Computed values

compound  space group  case  theory  remark  result
TiRh4Zn2Ge  P4/mmm, #123  -  PET-MAD-S 1.6 (machine-learned potential)  -  average volume per atom 13.7 A^3/atom
Mg3Ti2Ru  P4/mmm, #123  cell parameters taken from Mg3Sc2Ru  r2SCAN meta-GGA  -  mean distance to the closest neighbouring atom 2.934 Å; mean distance d_avg of the 13 nearest atoms from the Ti site 3.012 Å
RbSb(AsO4)2  P-3, #147  -  r2SCAN meta-GGA  -  bulk modulus K 27 GPa
LaBi3  Pm-3m  -  r2SCAN+rVV10  -  bare Drude plasma energy 6.63 eV; lowest plasmon energy 13.44 eV; plasmonic quality factor −ε_1/ε_2 at 633 nm 0.65; total solar absorptance of an opaque surface 30 %; VLT (10 nm film) 19 %; average interband ε₂ between 800 and 2500 nm 36
Ba4ZnAl  P4/mmm, #123  -  SCAN  doubtful  electronic density of states near the Fermi level (within about 0.2 eV) 0.726 states/eV per atom
Ba2Pt3CuGe4  P-4m2  -  r2SCAN meta-GGA  -  electric field gradient (EFG) V_zz at barium nuclei 2.33 ×10²¹ V/m²; EFG asymmetry parameter η at the Ba site 0.43; magnitude of e²qQ/h at the Ba site 13.3 MHz; highest NQR transition frequency for Ba 6.86 MHz; electric field gradient (EFG) V_zz at copper nuclei 1.48 ×10²¹ V/m²; EFG asymmetry parameter η at the Cu site 0.00
Cu2MgGeSe4  I-42m  (101) surface, ending in half a plane of Mg over Se  r2SCAN meta-GGA  -  surface energy γ̄ (mean of top and bottom surfaces) 0.52 J/m^2; E − E_VBM of occupied surface states 0.12 eV; mean tensile surface stress τ (in-plane average) -0.5 N/m
CaLa2Pd4As4  Pmmm  -  r2SCAN meta-GGA  -  number of 4s electrons per arsenic atom in filled states 1.6; As 4s-band center vs. E_F (occupied states) -11.72 eV; number of 4p electrons per arsenic atom in filled states 3.8; As 4p-band center vs. E_F (occupied states) -3.71 eV